Calculated properties

Cu2O [Cmcm] by HSE06 => computed band gap 1.9 eV; vs experiment: Cu2O (cubic): band gap 2.17 eV (0 K, direct)
MgFe₂Cr₃O₈ [Cm] by HSE06 => computed band gap 2.0 eV
BaMo₀.₇₅W₀.₂₅O₄ [I4₁/a], randomly mixed alloy by HSE06 => computed band gap 5.6 eV
Zr₃O₃N₂ [Cm] by r2SCAN => computed band gap 3.1 eV
Nb₂Rh₂GaSb [I4̄2d] by HSE06 => computed band gap 0.9 eV
ThSi2-type plutonium disilicide by r2SCAN => computed band gap 0.0 eV
Sn2ZnO3 [P21/m] by HSE06 => computed band gap 2.8 eV
Ag₂BeSiS₄ [I4̄] by DD-r2SCANH with spin-orbit coupling => computed band gap 3.9 eV
KTlCdTe₂ [C2/m] by r2SCAN+rVV10 => computed band gap 1.1 eV
GdIrO₃ [Pnma] by r2SCAN => computed band gap 1.3 eV
LiAgPuO₄ [Imma] by r2SCAN+U => computed band gap 0.8 eV
hexagonal gallium(II) sulfide by HSE06+D3(BJ) => computed band gap 2.4 eV; vs experiment: band gap 2.5 eV
GeV₄Se₈ [Imm2] by HSE06 => computed band gap 0.1 eV
AgCuCdSiS4 [I-4] by DD-r2SCANH with spin-orbit coupling => computed band gap 2.4 eV
Fe₂In₃ [P3̄m1], (0001) biaxial strain, ε = +2% by HSE06 => computed band gap 0.0 eV
Y₂Zr₃Rh₄ [P2₁/c] by r2SCAN => computed band gap 0.0 eV